Simulation summary

Task: estimate the r2SCAN result for HoO$_{3}$Rh (Pnma) (remark: 4f moments left out).
Answer: net magnetic moment 0.00 μB/formula unit

Task: estimate the r2SCAN+U result for F$_{6}$NiTc (R$\bar{3}$).
Answer: magnetic moment 1.00 μB/formula unit

Q: What does r2SCAN give for Au$_{5}$CdLa (I$\bar{4}$m2)?
A: The net moment is 0.00 μB/formula unit.

Q: What does HSE06 give for FLaNb$_{2}$NiO$_{7}$ (P4/mmm) (remark: another spin order may be lower)?
A: The magnetic moment is 2.00 μB per formula unit.

Task: estimate the r2SCAN result for AsIrO$_{3}$ScSr$_{2}$ (P4/nmm).
Answer: magnetic moment 0.00 μB/formula unit

Q: What does r2SCAN give for Ga$_{4}$LuNi (Cmcm)?
A: The net magnetic moment is 0.00 μB per formula unit.

Task: estimate the r2SCAN+rVV10 result for B2 potassium chloride.
Answer: net magnetic moment 0.00 μB/formula unit

Task: estimate the PBEsol result for As$_{2}$CaCr$_{2}$ (P$\bar{3}$m1) (remark: not the ground state).
Answer: magnetic moment 6.75 μB/formula unit

Task: estimate the r2SCAN result for NbO$_{7}$V$_{2}$ (Pa$\bar{3}$) (remark: the magnetic order is undecided).
Answer: net magnetic moment 0.85 μB per formula unit

Task: estimate the r2SCAN result for As$_{4}$NaRh$_{6}$ (P$\bar{6}$m2).
Answer: total magnetic moment per formula unit 0.00 μB

Q: What does PBE give for CoGa$_{4}$La (Pmma)?
A: The magnetic moment per formula unit is 0.00 μB.

Task: estimate the r2SCAN result for GaSb$_{2}$SiV$_{4}$ (I4/mcm).
Answer: net magnetic moment 0.00 μB per formula unit

Task: estimate the MS2 result for KO$_{10}$V$_{4}$ (Cmcm).
Answer: net magnetic moment 1.00 μB per formula unit

Task: estimate the r2SCAN result for AuInO$_{2}$ (Cmcm).
Answer: magnetic moment per formula unit 0.00 μB

Task: estimate the HSE06 result for Cl$_{3}$CoIMg (P1) (remark: another spin order may be lower).
Answer: total magnetic moment per formula unit 3.0 μB

Q: What does r2SCAN give for NaTa9Bi2 (P4/mmm)?
A: The total spin moment per formula unit is 0.00 μB.

Q: What does r2SCAN+rVV10 give for LaB2C2 (P4/mbm)?
A: The net moment m per formula unit is 0.00 μB.

Q: What does vdW-DF-cx give for Co$_{7}$Ir (Fmmm) (remark: another spin order may be lower)?
A: The total spin moment per formula unit is 10.94 μB.

Q: What does PBEsol give for Cu$_{3}$Fe$_{6}$Ni$_{2}$Pd (P4/mmm) (remark: another spin order may be lower)?
A: The magnetic moment is 17.50 μB per formula unit.

Task: estimate the r2SCAN result for Ir$_{6}$UZr (P4/mmm).
Answer: magnetic moment 0.00 μB per formula unit

Task: estimate the r2SCAN+rVV10 result for BaH$_{3}$Pt (C2/c).
Answer: total spin moment 0.00 μB/formula unit

Task: estimate the r2SCAN result for K$_{2}$O$_{2}$Zn (Cmc2$_{1}$).
Answer: magnetic moment per formula unit 0.00 μB

Q: What does HSE06 give for Fe$_{2}$O$_{4}$Pb (P1)?
A: The total magnetic moment is 0.00 μB per formula unit.

Q: What does optB86b-vdW give for CaAuIn2 (Cmcm)?
A: The total magnetic moment per formula unit is 0.00 μB.

Q: What does optB86b-vdW give for AsS$_{2}$ (C2)?
A: The magnetic moment is 0.00 μB per formula unit.

Task: estimate the vdW-DF-cx result for MnW$_{3}$ (Cmmm) (remark: another spin order may be lower).
Answer: net moment per formula unit 1.49 μB

Q: What does r2SCAN give for NSn$_{2}$Ti$_{2}$ (P6$_{3}$/mmc)?
A: The magnetic moment per formula unit is 0.00 μB.

Task: estimate the r2SCAN result for CsO$_{6}$SbTe (Imma).
Answer: net moment per formula unit 0.00 μB

Q: What does r2SCAN+rVV10 give for Te$_{3}$Ti$_{2}$ (P2$_{1}$/m)?
A: The magnetic moment per formula unit is 1.99 μB.

Q: What does PBEsol give for CuOSc$_{3}$ (Pm$\bar{3}$m)?
A: The total spin moment is 0.00 μB/formula unit.

Task: estimate the HSE06 result for BiO$_{4}$Pa (I4$_{1}$/amd).
Answer: total magnetic moment per formula unit 0.00 μB

Q: What does PBEsol+SOC give for MnPd (P4/mmm) (remark: not the ground state)?
A: The magnetic moment per formula unit is 4.35 μB.